At the HISS level, a LaIrRhAs$_{2}$(100) slab in P4/nmm, tetragonal (6.5 Å thick film) shows a DOS near E$_{F}$ (about ±0.2 eV) of 0.387 states/eV per atom.
According to r2SCAN shifted to the HSE06 gap, Na5PuS5 in C2/m has a n$_{∞}$ of 2.33, an ε$_{∞}$ of 5.44, a refractive index at 589 nm of 2.21, a birefringence in the long-wavelength limit of 0.114, a birefringence at 589 nm of 0.398 and a direct absorption onset at α = 1 μm⁻¹ of 1.47 eV.
At the HSE06 + spin-orbit coupling level, Ba2Ca2BiAsO in I4mm shows an intrinsic thermopower at 900 K of -6 μV K⁻¹.
According to r2SCAN+U, KCrV$_{2}$O$_{7}$ in P2/c, monoclinic has a Curie temperature of 12 K, a mean-field critical temperature of 24 K, a T$_{CW}$ of 24 K and a width of the magnon spectrum of 6.9 meV.
At the DFT (r2SCAN) level, Sr$_{2}$AgAuO$_{4}$ in C2/m, monoclinic (for T = 300 K) shows a phononic part of the thermal conductivity of 6.0 W/(m K), a lattice thermal conductivity κ$_{pure}$ of isotopically pure material of 6.0 W/(m K), a lattice thermal conductivity at a grain size of 100 nm of 4.2 W/(m K), a lattice thermal diffusivity of 2.6 mm²/s, a C$_{V}$ of 2.27 MJ/(m³ K) and a heat-capacity-weighted anharmonic linewidth (% of frequency) of 2.2.
According to r2SCAN, quasi-harmonic to first order, Hf$_{2}$B$_{2}$N in R$\bar{3}$m, rhombohedral has a direction-averaged linear expansion coefficient α$_{L}$(300 K) computed with the r2SCAN functional of 5.7 ppm/°C, a mean linear CTE (300–1000 K, r2SCAN) of 7.1 ppm/°C, a thermodynamic Gruneisen parameter γ$_{th}$ at T = 300 K from the r2SCAN meta-GGA of 1.59, a thermal pressure coefficient αK_T at 300 K calculated with r²SCAN of 4.43 MPa/K, an α$_{a}$ (300 K, r2SCAN) of 5.5 ppm/°C and a linear thermal expansion coefficient along the b axis at 300 K (r2SCAN) of 5.5 ppm/°C.
According to hybrid DFT (HSE06), Ti5TaO12 in C2/m has a largest absolute integrated magnetization in any Ti atomic sphere of 0.33 μ_B.
At the DFT (r2SCAN) level, Cu$_{4}$Ge in I4/m, tetragonal shows a total e–ph coupling constant of 0.29, a Σλ_ν/λ for the three lowest phonon branches (ν = 1–3) of 34 %, a critical temperature for superconductivity of 0.00 K, a T$_{c}$^aniso of 0.00 K, a phonon-enhanced Sommerfeld coefficient of 4.0 mJ/(K² mol of formula units) and a density of states at the Fermi level for both spins of 0.26 per eV per atom.